Calculated properties

SmNi4Si (Cmmm) was studied in DFT-r2SCAN, where its mean energy for a set of vacant lattice sites equals 1.47 eV. Fe3Ni13 (Im-3m) was studied in DFT-r2SCAN, where its mean energy for a set of vacant lattice sites equals 1.31 eV. Zr2Fe3Ni (No. 166) was studied in DFT-r2SCAN, where its mean energy for a set of vacant lattice sites equals 2.49 eV. ErCu8Al4 (No. 139) was studied in DFT-r2SCAN, where its mean energy for a set of vacant lattice sites equals 1.51 eV.